potassium lanthanum oxide KLaO2 in R-3m, rhombohedral, partner: Al(001), face: (1 0 7) by r2SCAN with HSE06's edges -> n-type Schottky barrier height with Al(001) (r2SCAN with HSE06 band edges) 4.17 eV, ΦBp at the Al(001) contact (r2SCAN, HSE06 band edges) 1.07 eV
potassium plutonium bromide KPu3Br8 in Pm-3m, cubic by r2SCAN+rVV10 -> formation energy per atom -1.9 eV/atom
W(110)/single-layer ZrNCl junction by r2SCAN+rVV10 -> unrelaxed work of adhesion 0.415 J m-2, vertical separation dz at the interface 3.036 Å, WF of the contact 5.007 eV, vacuum level shift on adding the 2D layer -0.329 eV
PdPtCu2 in P4/mmm by r2SCAN -> lightness (L*) 83, CIE 1976 a* coordinate 0.00, color parameter b* 4, CIELAB chroma 4
titanium tantalum lead silicon oxide glass (Ta/(Ti+Ta+Pb+Si) = 0.23, Pb/(Ti+Ta+Pb+Si) = 0.12, Si/(Ti+Ta+Pb+Si) = 0.08) by r2SCAN+rVV10 (remark: a learned potential made the glass) -> material density 5.62 g/cm³
SrMg3(CO3)4 in R32, rhombohedral by HSE06 -> calculated lowest direct bandgap 6.98 eV, calculated Eg^SOC 6.95 eV
gold scandium sulfide AuSc7S5 in Cmcm, orthorhombic by r2SCAN -> DOS at EF with SOC 0.55 per eV per atom
tantalum indium selenide Ta3In2Se6 in R32, rhombohedral by HSE06 -> calculated energy band gap 0.0 eV
MoAg2 in Immm by HSE06 (remark: doubtful) -> magnetization M 0.6 μB/atom
monoclinic ZrO2 in P21/c, monoclinic, nearest-neighbor H_i–C_O pair by HSE06 (remark: C_O–H_i(+7) may not be converged) -> metastable charge-state transition level (6+/7+) referenced to the VBM 2.93 eV, metastable charge-state transition level (6+/7+) under the CBM 2.28 eV
rhodium platinum boride RhPtB in Pmn21, orthorhombic by r2SCAN -> compression modulus 252 GPa
scandium indium selenide Sc2InSe4 in Cmcm, orthorhombic by r2SCAN -> R(450 nm) 39 %, R(550 nm) 34 %, R(633 nm) 32 %, R(650 nm) 31 %
ScHf5Zr2 intermetallic in Fmm2, orthorhombic by r2SCAN -> scandium 3d density of states at the Fermi energy per eV per scandium atom 0.47, hafnium 5d density of states at the Fermi energy per eV per hafnium atom 0.54, zirconium 4d density of states at the Fermi energy per eV per zirconium atom 0.60
potassium neptunium fluoride K2NpF6 in Immm, orthorhombic by r2SCAN -> density-of-states mass of conduction electrons 17 m_0, Nc at 300 K 1.8e+21 per cm³, energy separation to the next conduction band of the same spin 0.00 eV, E_CBM(opposite spin) − E_CBM 0.85 eV, hole mass 34 m_0, valence band DOS mass 15 m_0
rhombohedral alite (Ca3SiO5) by r2SCAN+rVV10 (remark: with most of the surface rearranged) -> flatness of the Wulff polyhedron 1.017
copper chromium oxide CuCr2O5 in C2/c, monoclinic by r2SCAN+U -> elastic constant C46 -14.2 GPa
SrTiNi2 intermetallic in P4/mmm, tetragonal by r2SCAN -> Sr-site Vzz -15.2 ×10²¹ V/m², EFG asymmetry parameter η at the Sr site 0.00, magnitude of e²qQ/h at the Sr site 112 MHz, highest Sr NQR frequency 18.7 MHz, Ti-site Vzz 4.11 ×10²¹ V/m², EFG asymmetry parameter η at the Ti site 0.00
indium aluminum antimonide InAlSb2 in P-4m2, tetragonal, hole-type charge carriers by HSE06 with spin–orbit coupling -> maximum S²σ/τ at 300 K for abs(S) ≥ 100 μV/K 4.7 ×10¹⁰ W/(m K² s), maximum S²σ/τ at 900 K for abs(S) ≥ 100 μV/K 30 ×10¹⁰ W/(m K² s)
VWRhPt intermetallic in Pmmm, orthorhombic by r2SCAN -> vanadium 3d density of states at the Fermi energy per eV per vanadium atom 0.80, tungsten 5d density of states at the Fermi energy per eV per tungsten atom 0.56, rhodium 4d density of states at the Fermi energy per eV per rhodium atom 0.28, platinum 5d density of states at the Fermi energy per eV per platinum atom 0.18
lithium calcium ruthenium fluoride LiCaRuF6 in P-31c, trigonal by r2SCAN shifted to the HSE06 gap -> no(589 nm) 1.56, refractive index along the c axis at 589 nm 1.53
Ba3SnO(100) on a tetragonal GeO2(100) substrate by r2SCAN+rVV10 (remark: this method failed a lab check: work of separation) -> work of separation (WoS) 1.76 J m-2
Ag2GeSbSe4 in Pmn21 by r2SCAN+rVV10 -> DOS at EF 0.41 per eV per atom
TiAl3-type Pd3Tl in I4/mmm by r2SCAN -> shear modulus G 42 GPa, tensile modulus 114 GPa
(10-110) Zr5C3N2 surface in R-3m, rhombohedral, outermost layer Zr5C3N2, subsurface Zr5C3N2 by r2SCAN -> work function Φ 2.9 eV